| compound | symmetry | theory | shear modulus [GPa] | Young's modulus [GPa] | Poisson ratio | density [g/cm³] | hydrostatic bulk modulus [GPa] | universal anisotropy index |
|---|---|---|---|---|---|---|---|---|
| Ti3Ni4Si4 | Immm | DFT (r2SCAN) | 114 | 284 | 0.25 | 5.79 | 188 | 0.06 |